Within r2SCAN meta-GGA, CaCo₃ (space group R3̄m) is found to have an electrons per atom (filled shells, Co 3d) of 7.8 and a band centre from the Fermi level (filled shells, Co 3d) of -2.55 eV.
Within r²SCAN+rVV10, Rb4LaAc3S8 (space group R-3m) is found to have an electrons per atom (filled shells, Ac 5f) of 0.5, a band centre from the valence band top (filled shells, Ac 5f) of -1.75 eV, an electrons per atom (filled shells, S 3p) of 4.9 and a band centre from the valence band top (filled shells, S 3p) of -0.80 eV.
CaLa14Sc (space group P4/mmm) was studied in r2SCAN meta-GGA, where its electrons per atom (filled shells, La 5d) equals 2.3, its band centre from the Fermi level (filled shells, La 5d) equals -0.90 eV, its electrons per atom (filled shells, La 4f) equals 0.1, its band centre from the Fermi level (filled shells, La 4f) equals -0.60 eV, its electrons per atom (filled shells, Sc 3d) equals 1.5 and its band centre from the Fermi level (filled shells, Sc 3d) equals -0.66 eV.
NdN (space group Fm-3m) was studied in r2SCAN meta-GGA, where its electrons per atom (filled shells, Nd 5d) equals 1.5, its band centre from the valence band top (filled shells, Nd 5d) equals -1.73 eV, its electrons per atom (filled shells, N 2p) equals 4.1 and its band centre from the valence band top (filled shells, N 2p) equals -1.50 eV.
Within r2SCAN meta-GGA, Ta₅Nb₂Pt (space group C2/m) is found to have an electrons per atom (filled shells, Ta 5d) of 4.0, a band centre from the Fermi level (filled shells, Ta 5d) of -1.92 eV, an electrons per atom (filled shells, Nb 4d) of 4.3, a band centre from the Fermi level (filled shells, Nb 4d) of -1.91 eV, an electrons per atom (filled shells, Pt 5d) of 8.8 and a band centre from the Fermi level (filled shells, Pt 5d) of -4.11 eV.
Sc₂Co₂Sn (space group Cmmm) was studied in r2SCAN meta-GGA, where its electrons per atom (filled shells, Sn 5p) equals 3.1 and its band centre from the Fermi level (filled shells, Sn 5p) equals -2.88 eV.
Within r2SCAN meta-GGA, BaSr₂Ca₂F₁₀ (space group I4/mmm) is found to have an electrons per atom (filled shells, Ba 5p) of 5.9, a band centre from the valence band top (filled shells, Ba 5p) of -8.12 eV, an electrons per atom (filled shells, F 2p) of 5.8 and a band centre from the valence band top (filled shells, F 2p) of -0.95 eV.
Sc₅CoNi₂In₂ (space group P4/mbm) was studied in r2SCAN meta-GGA, where its electrons per atom (filled shells, In 5s) equals 1.2, its band centre from the Fermi level (filled shells, In 5s) equals -5.98 eV, its electrons per atom (filled shells, In 5p) equals 2.6 and its band centre from the Fermi level (filled shells, In 5p) equals -2.62 eV.
C₁₇H₁₅BrO₂S (space group P1̄) was studied in r²SCAN+rVV10, where its electrons per atom (filled shells, C 2p) equals 2.8, its band centre from the valence band top (filled shells, C 2p) equals -4.95 eV, its electrons per atom (filled shells, H 1s) equals 0.7, its band centre from the valence band top (filled shells, H 1s) equals -5.56 eV, its electrons per atom (filled shells, O 2p) equals 4.5 and its band centre from the valence band top (filled shells, O 2p) equals -4.28 eV.
CaPd4In2Al (space group R-3m) was studied in r2SCAN meta-GGA, where its electrons per atom (filled shells, Pd 4d) equals 9.4, its band centre from the Fermi level (filled shells, Pd 4d) equals -3.32 eV, its electrons per atom (filled shells, In 5s) equals 1.2, its band centre from the Fermi level (filled shells, In 5s) equals -6.19 eV, its electrons per atom (filled shells, In 5p) equals 2.3 and its band centre from the Fermi level (filled shells, In 5p) equals -2.99 eV.
Bi₂Te (space group P3̄m1) was studied in r²SCAN+rVV10, where its electrons per atom (filled shells, Bi 6s) equals 1.9, its band centre from the Fermi level (filled shells, Bi 6s) equals -11.06 eV, its electrons per atom (filled shells, Bi 6p) equals 2.9, its band centre from the Fermi level (filled shells, Bi 6p) equals -3.01 eV, its electrons per atom (filled shells, Te 5s) equals 1.9 and its band centre from the Fermi level (filled shells, Te 5s) equals -11.60 eV.
luzonite Ga3AlAs4 (space group P-43m) was studied in r2SCAN meta-GGA, where its electrons per atom (filled shells, As 4p) equals 3.7 and its band centre from the valence band top (filled shells, As 4p) equals -2.89 eV.
Within r2SCAN meta-GGA, CaBiGaO₄ (space group Cmcm) is found to have an electrons per atom (filled shells, Bi 6s) of 1.7, a band centre from the valence band top (filled shells, Bi 6s) of -8.75 eV, an electrons per atom (filled shells, Bi 6p) of 1.3, a band centre from the valence band top (filled shells, Bi 6p) of -3.90 eV, an electrons per atom (filled shells, Ga 4s) of 0.5 and a band centre from the valence band top (filled shells, Ga 4s) of -5.82 eV.
Within r²SCAN+U, Bi₄CoFe₃O₈(AsO₄)₄ (space group P1̄) is found to have an electrons per atom (filled shells, Fe 3d) of 5.6, a band centre from the Fermi level (filled shells, Fe 3d) of -6.22 eV, an electrons per atom (filled shells, As 4s) of 0.5, a band centre from the Fermi level (filled shells, As 4s) of -9.54 eV, an electrons per atom (filled shells, As 4p) of 1.2 and a band centre from the Fermi level (filled shells, As 4p) of -5.70 eV.
Within r2SCAN meta-GGA, Sc2PdSe (space group Cmcm) is found to have an electrons per atom (filled shells, Sc 3d) of 1.8, a band centre from the Fermi level (filled shells, Sc 3d) of -2.52 eV, an electrons per atom (filled shells, Pd 4d) of 9.3, a band centre from the Fermi level (filled shells, Pd 4d) of -3.53 eV, an electrons per atom (filled shells, Se 4p) of 4.8 and a band centre from the Fermi level (filled shells, Se 4p) of -4.87 eV.
Within r²SCAN+U, Sr2FeSbO6 (space group P-1) is found to have an electrons per atom (filled shells, O 2p) of 5.2 and a band centre from the valence band top (filled shells, O 2p) of -2.28 eV.
Within r2SCAN meta-GGA, TaNb2B2 (space group P4/mbm) is found to have an electrons per atom (filled shells, Ta 5d) of 3.9, a band centre from the Fermi level (filled shells, Ta 5d) of -2.28 eV, an electrons per atom (filled shells, Nb 4d) of 4.1, a band centre from the Fermi level (filled shells, Nb 4d) of -2.63 eV, an electrons per atom (filled shells, B 2p) of 2.5 and a band centre from the Fermi level (filled shells, B 2p) of -3.39 eV.
VRh₄Al₅ (space group P4/mmm) was studied in r2SCAN meta-GGA, where its electrons per atom (filled shells, V 3d) equals 4.0, its band centre from the Fermi level (filled shells, V 3d) equals -1.57 eV, its electrons per atom (filled shells, Rh 4d) equals 8.5, its band centre from the Fermi level (filled shells, Rh 4d) equals -3.48 eV, its electrons per atom (filled shells, Al 3p) equals 2.1 and its band centre from the Fermi level (filled shells, Al 3p) equals -4.45 eV.
Within r2SCAN meta-GGA, HfZrGe₂Sb₂ (space group P4mm) is found to have an electrons per atom (filled shells, Ge 4p) of 2.7, a band centre from the Fermi level (filled shells, Ge 4p) of -3.09 eV, an electrons per atom (filled shells, Sb 5s) of 1.6, a band centre from the Fermi level (filled shells, Sb 5s) of -9.30 eV, an electrons per atom (filled shells, Sb 5p) of 3.4 and a band centre from the Fermi level (filled shells, Sb 5p) of -2.77 eV.
Within r²SCAN+U, Li₄Cu₃MnO₈ (space group R3̄m) is found to have an electrons per atom (filled shells, Cu 3d) of 9.1, a band centre from the Fermi level (filled shells, Cu 3d) of -4.94 eV, an electrons per atom (filled shells, Mn 3d) of 4.8, a band centre from the Fermi level (filled shells, Mn 3d) of -5.05 eV, an electrons per atom (filled shells, O 2p) of 5.1 and a band centre from the Fermi level (filled shells, O 2p) of -3.70 eV.
Ti2Co2IrPtZn2 (space group P-4m2) was studied in r2SCAN meta-GGA, where its electrons per atom (filled shells, Pt 5d) equals 9.0, its band centre from the Fermi level (filled shells, Pt 5d) equals -4.13 eV, its electrons per atom (filled shells, Zn 3d) equals 9.9 and its band centre from the Fermi level (filled shells, Zn 3d) equals -7.19 eV.
Within r²SCAN+rVV10, (NH₄)₂CdNi(SCN)₆ (space group P2₁/c) is found to have an electrons per atom (filled shells, Cd 4d) of 10, a band centre from the valence band top (filled shells, Cd 4d) of -7.70 eV, an electrons per atom (filled shells, Ni 3d) of 8.2, a band centre from the valence band top (filled shells, Ni 3d) of -1.78 eV, an electrons per atom (filled shells, C 2p) of 2.2 and a band centre from the valence band top (filled shells, C 2p) of -4.16 eV.
Rb5CmO4 (space group Pmmn) was studied in r²SCAN+rVV10, where its electrons per atom (filled shells, Rb 4p) equals 5.9, its band centre from the valence band top (filled shells, Rb 4p) equals -11.30 eV, its electrons per atom (filled shells, Cm 6d) equals 1.6, its band centre from the valence band top (filled shells, Cm 6d) equals -1.87 eV, its electrons per atom (filled shells, Cm 5f) equals 7.1 and its band centre from the valence band top (filled shells, Cm 5f) equals -0.84 eV.
InGa5As4 (space group R3m) was studied in r²SCAN+rVV10, where its electrons per atom (filled shells, In 5s) equals 1.1, its band centre from the Fermi level (filled shells, In 5s) equals -5.23 eV, its electrons per atom (filled shells, In 5p) equals 1.8, its band centre from the Fermi level (filled shells, In 5p) equals -2.84 eV, its electrons per atom (filled shells, Ga 4s) equals 1.1 and its band centre from the Fermi level (filled shells, Ga 4s) equals -6.87 eV.